Simulation summary

formula  space group  theory  result  observed
MnCoY2O6  P21/c, monoclinic  r²SCAN+U  S_vib(50 K) 8 J/(mol K); S_vib(100 K) 37 J/(mol K); S_vib(200 K) 114 J/(mol K); S_vib(298 K) 183 J/(mol K); S_vib(600 K) 335 J/(mol K); S_vib(1000 K) 457 J/(mol K)  -
gamma-cupric molybdate (CuMoO4)  -  r2SCAN  S_vib(50 K) 9.0 J/(mol K); S_vib(100 K) 33.0 J/(mol K); S_vib(200 K) 82.2 J/(mol K); S_vib(298 K) 123.6 J/(mol K); S_vib(600 K) 211.8 J/(mol K); S_vib(1000 K) 283.8 J/(mol K)  -
Y2Co(SO4)2(TeO3)2  P-1  r²SCAN+U  S_vib(50 K) 40 J/(mol K); S_vib(100 K) 126 J/(mol K); S_vib(200 K) 290 J/(mol K); S_vib(298 K) 422 J/(mol K); S_vib(600 K) 718 J/(mol K); S_vib(1000 K) 964 J/(mol K)  -
Sn2CaF6  C2/c, monoclinic  r2SCAN  S_vib(50 K) 30.6 J/(mol K); S_vib(100 K) 85.5 J/(mol K); S_vib(200 K) 188.1 J/(mol K); S_vib(298 K) 263.7 J/(mol K); S_vib(600 K) 411.3 J/(mol K); S_vib(1000 K) 523.8 J/(mol K)  -
BaB2S3O13  Pnma, orthorhombic  r2SCAN  S_vib(100 K) 87 J/(mol K); S_vib(200 K) 196 J/(mol K); S_vib(298 K) 291 J/(mol K); S_vib(600 K) 526 J/(mol K); S_vib(1000 K) 739 J/(mol K)  -
In6Se3S2  R-3m, rhombohedral  r²SCAN+rVV10  S_vib(50 K) 91 J/(mol K); S_vib(100 K) 218 J/(mol K); S_vib(200 K) 386 J/(mol K); S_vib(298 K) 491 J/(mol K); S_vib(600 K) 680 J/(mol K); S_vib(1000 K) 820 J/(mol K)  -
La2LiRbSe4  Cmcm, orthorhombic  r²SCAN+rVV10  S_vib(50 K) 49.6 J/(mol K); S_vib(100 K) 130.4 J/(mol K); S_vib(200 K) 244.8 J/(mol K); S_vib(298 K) 318.4 J/(mol K); S_vib(600 K) 454.4 J/(mol K); S_vib(1000 K) 555.2 J/(mol K)  -
Ca3CoSe4O12  I41/a, tetragonal  r²SCAN+U  S_vib(50 K) 56 J/(mol K); S_vib(100 K) 160 J/(mol K); S_vib(200 K) 340 J/(mol K); S_vib(298 K) 482 J/(mol K); S_vib(600 K) 780 J/(mol K); S_vib(1000 K) 1022 J/(mol K)  -
Sr2AgP2O8  C2/m, monoclinic  r2SCAN  S_vib(50 K) 25 J/(mol K); S_vib(100 K) 82 J/(mol K); S_vib(200 K) 186 J/(mol K); S_vib(298 K) 269 J/(mol K); S_vib(600 K) 451 J/(mol K); S_vib(1000 K) 604 J/(mol K)  -
lead aluminate (PbAl2O4)  Ama2, orthorhombic  r2SCAN  S_vib(50 K) 16.8 J/(mol K); S_vib(100 K) 44.8 J/(mol K); S_vib(200 K) 95.9 J/(mol K); S_vib(298 K) 140.0 J/(mol K); S_vib(600 K) 239.4 J/(mol K); S_vib(1000 K) 322.7 J/(mol K)  -
AuLaGe  P63mc, hexagonal  r2SCAN  S_vib(50 K) 23.1 J/(mol K); S_vib(100 K) 58.2 J/(mol K); S_vib(200 K) 104.1 J/(mol K); S_vib(298 K) 132.9 J/(mol K); S_vib(600 K) 184.5 J/(mol K); S_vib(1000 K) 222.6 J/(mol K)  -
nickel tungsten oxide (NiWO4)  C2/m, monoclinic  r²SCAN+U  S_vib(50 K) 6.6 J/(mol K); S_vib(100 K) 27.0 J/(mol K); S_vib(200 K) 74.4 J/(mol K); S_vib(298 K) 114.0 J/(mol K); S_vib(600 K) 201.6 J/(mol K); S_vib(1000 K) 273.0 J/(mol K)  NiWO4 (monoclinic, P2/c): standard entropy 118 J/(mol K) (298 K)
P2O5  Fdd2  r2SCAN  S_vib(50 K) 8.4 J/(mol K); S_vib(100 K) 28.0 J/(mol K); S_vib(200 K) 68.6 J/(mol K); S_vib(298 K) 105.0 J/(mol K); S_vib(600 K) 192.5 J/(mol K); S_vib(1000 K) 270.9 J/(mol K)  P4O10 (hexagonal, R3c): standard entropy 228.86 J/(mol K) (298.15 K)
Bi2SrO6  P63/mcm, hexagonal  r2SCAN  S_vib(50 K) 23.4 J/(mol K); S_vib(100 K) 66.6 J/(mol K); S_vib(200 K) 146.7 J/(mol K); S_vib(298 K) 212.4 J/(mol K); S_vib(600 K) 351.0 J/(mol K); S_vib(1000 K) 460.8 J/(mol K)  -
EuI2  Pbca  r²SCAN+rVV10  S_vib(50 K) 39.3 J/(mol K); S_vib(100 K) 81.6 J/(mol K); S_vib(200 K) 130.5 J/(mol K); S_vib(298 K) 159.9 J/(mol K); S_vib(600 K) 212.1 J/(mol K); S_vib(1000 K) 250.2 J/(mol K)  -
Ni2SrAs2  I4/mmm, tetragonal  r2SCAN  S_vib(50 K) 26.5 J/(mol K); S_vib(100 K) 72.5 J/(mol K); S_vib(200 K) 142.5 J/(mol K); S_vib(298 K) 189.0 J/(mol K); S_vib(600 K) 274.0 J/(mol K); S_vib(1000 K) 337.0 J/(mol K)  -
MnCa6N5  P63/mcm, hexagonal  r2SCAN  S_vib(50 K) 12 J/(mol K); S_vib(100 K) 61 J/(mol K); S_vib(200 K) 175 J/(mol K); S_vib(298 K) 266 J/(mol K); S_vib(600 K) 455 J/(mol K); S_vib(1000 K) 602 J/(mol K)  -
SnVRh2  I4/mmm, tetragonal  r2SCAN  S_vib(50 K) 11.6 J/(mol K); S_vib(100 K) 43.6 J/(mol K); S_vib(200 K) 98.0 J/(mol K); S_vib(298 K) 134.4 J/(mol K); S_vib(600 K) 202.4 J/(mol K); S_vib(1000 K) 252.8 J/(mol K)  -
Ti4Ge3Si  P21/m, monoclinic  r2SCAN  S_vib(50 K) 9.6 J/(mol K); S_vib(100 K) 48.0 J/(mol K); S_vib(200 K) 136.0 J/(mol K); S_vib(298 K) 204.0 J/(mol K); S_vib(600 K) 335.2 J/(mol K); S_vib(1000 K) 435.2 J/(mol K)  -
güggenite (MgCu2O3)  -  r2SCAN  S_vib(50 K) 5.4 J/(mol K); S_vib(100 K) 24.6 J/(mol K); S_vib(200 K) 72.6 J/(mol K); S_vib(298 K) 115.8 J/(mol K); S_vib(600 K) 207.6 J/(mol K); S_vib(1000 K) 281.4 J/(mol K)  -
Mn7SiO12  I41/acd  r²SCAN+U  S_vib(50 K) 14 J/(mol K); S_vib(100 K) 66 J/(mol K); S_vib(200 K) 210 J/(mol K); S_vib(298 K) 342 J/(mol K); S_vib(600 K) 634 J/(mol K); S_vib(1000 K) 876 J/(mol K)  standard entropy 416.4 J/(mol K) (braunite, 298.15 K)
Al9Co2  P21/c, monoclinic  r2SCAN  S_vib(50 K) 9 J/(mol K); S_vib(100 K) 54 J/(mol K); S_vib(200 K) 165 J/(mol K); S_vib(298 K) 255 J/(mol K); S_vib(600 K) 433 J/(mol K); S_vib(1000 K) 571 J/(mol K)  -
LuTlSe2  R-3m, rhombohedral  r²SCAN+rVV10  S_vib(50 K) 38.4 J/(mol K); S_vib(100 K) 85.6 J/(mol K); S_vib(200 K) 147.2 J/(mol K); S_vib(298 K) 185.6 J/(mol K); S_vib(600 K) 254.4 J/(mol K); S_vib(1000 K) 305.2 J/(mol K)  -
PdMnAgO4  Imma, orthorhombic  r²SCAN+U  S_vib(50 K) 13.3 J/(mol K); S_vib(100 K) 39.9 J/(mol K); S_vib(200 K) 95.9 J/(mol K); S_vib(298 K) 144.9 J/(mol K); S_vib(600 K) 250.6 J/(mol K); S_vib(1000 K) 336.7 J/(mol K)  -